Computed values

Task: estimate the r2SCAN result for Si(111)/Y3Si5(0001) heterointerface with Bi atoms occupying Si sites (0.65·10¹⁴ at./cm²) (remark: the Fermi level reaches a band edge; an idealized interface; this method failed its lab check).
Answer: electron Schottky barrier height shift, doped minus undoped -0.04 eV

Q: What does r2SCAN give for P in place of Si at the interface of C54-TiSi2(311) on Si(111) (1.3×10¹⁴ per cm²) (remark: an idealized interface; this method failed its lab check)?
A: The electron Schottky barrier height shift, doped minus undoped is -0.05 eV.

Task: estimate the HSE06 result for Te in place of Ge at the interface of NiGe(010) on Ge(001) (1.55×10¹⁴ per cm²) (remark: a coarse k-mesh; a lone dopant may differ; an idealized interface; the same calculation in r2SCAN failed its lab check).
Answer: electron Schottky barrier height shift, doped minus undoped -0.34 eV

Task: estimate the HSE06 result for Bi substituting for Si at the NiSi(001)/Si(001) interface (1.12·10¹⁴ at./cm²) (remark: a lone dopant may differ; an idealized interface; the same calculation in r2SCAN failed its lab check).
Answer: electron Schottky barrier height shift, doped minus undoped -0.12 eV

Task: estimate the r2SCAN result for Co_Ni at the B-type NiSi2(111)/Si(111) interface (0.49·10¹⁴ at./cm²) (remark: the Fermi level reaches a band edge; an idealized interface; this method failed its lab check).
Answer: electron Schottky barrier height shift, doped minus undoped 0.02 eV

Q: What does r2SCAN give for B substituting for Si at the NiSi2(001)/Si(001) interface (1.69·10¹⁴ at./cm²) (remark: a nearly equal site gives another shift; an idealized interface; this method failed its lab check)?
A: The electron Schottky barrier height shift, doped minus undoped is 0.33 eV.

Task: estimate the r2SCAN result for Ga_Si at the Ti3SiC2(0001)/4H-SiC(0001) interface (0.76·10¹⁴ at./cm²) (remark: an idealized interface; this method failed its lab check on Si and Ge).
Answer: electron Schottky barrier height shift, doped minus undoped 0.11 eV